Computed values

Y2ZnMnO6 in C2/m, spins ferromagnetic by hybrid DFT (HSE06) -> theoretical bandgap 3.5 eV
AgCu2NbSe4 in P-42m, fluorine at the selenium position by hybrid DFT (HSE06) -> (+/0) thermodynamic transition level above the valence band edge 1.25 eV, (+/0) thermodynamic transition level below the conduction band edge 0.77 eV